{"formula": "NbPtGa", "sg": "F4̄3m, #216", "xc": "r²SCAN", "largest Pockels coefficient [pm/V]": 3.48, "largest n3r [pm/V]": 382, "largest n3r over the permittivity along the field [pm/V]": 13.1, "refractive index": 4.787}
{"formula": "BaSrZn2O2Se2", "sg": "P3m1", "xc": "r²SCAN", "largest Pockels coefficient [pm/V]": 3.30, "largest n3r [pm/V]": 28.2, "largest n3r over the permittivity along the field [pm/V]": 3.13}
{"formula": "PtSnS", "sg": "Pca21", "xc": "r²SCAN", "largest Pockels coefficient [pm/V]": 1.60, "largest n3r [pm/V]": 116, "largest n3r over the permittivity along the field [pm/V]": 4.54}
{"formula": "In₄P₆N₁₂S", "sg": "Cm, #8", "xc": "r²SCAN", "largest Pockels coefficient [pm/V]": 9.19, "largest n3r [pm/V]": 119, "largest n3r over the permittivity along the field [pm/V]": 8.40}
{"formula": "zinc blende GaP", "sg": "F4̄3m, #216", "xc": "r²SCAN", "largest Pockels coefficient [pm/V]": 1.61, "largest n3r [pm/V]": 46.2, "largest n3r over the permittivity along the field [pm/V]": 4.06, "refractive index": 3.06, "observed": "refractive index 3.2 (optical region)"}
{"formula": "K₂SrCdSb₂", "sg": "Pmc2₁, #26", "xc": "r2SCAN and r2SCAN+rVV10", "largest Pockels coefficient [pm/V]": 3.05, "largest n3r [pm/V]": 60.0, "largest n3r over the permittivity along the field [pm/V]": 4.23}
{"formula": "CaHfSi₂O₇", "sg": "C2, #5", "xc": "r²SCAN", "largest Pockels coefficient [pm/V]": 2.87, "largest n3r [pm/V]": 15.4, "largest n3r over the permittivity along the field [pm/V]": 1.09}
{"formula": "Bi₂W₂O₉", "sg": "Pbcn, #60", "xc": "r²SCAN", "largest Pockels coefficient [pm/V]": 0.00, "largest n3r [pm/V]": 0.00, "largest n3r over the permittivity along the field [pm/V]": 0.00}
{"formula": "La4NS3Cl3", "sg": "P63mc", "xc": "r²SCAN", "largest Pockels coefficient [pm/V]": 4.26, "largest n3r [pm/V]": 53.5, "largest n3r over the permittivity along the field [pm/V]": 2.85}
{"formula": "HgGeS", "sg": "P3m1, #156", "xc": "r2SCAN and r2SCAN+rVV10", "largest Pockels coefficient [pm/V]": 3.83, "largest n3r [pm/V]": 152, "largest n3r over the permittivity along the field [pm/V]": 10.3}
{"formula": "hexagonal CrSi₂", "xc": "r²SCAN", "largest Pockels coefficient [pm/V]": 0.29, "largest n3r [pm/V]": 38.1, "largest n3r over the permittivity along the field [pm/V]": 0.67}
{"formula": "γ-LiAlSiO₄", "xc": "r²SCAN", "largest Pockels coefficient [pm/V]": 0.37, "largest n3r [pm/V]": 1.43, "largest n3r over the permittivity along the field [pm/V]": 0.26}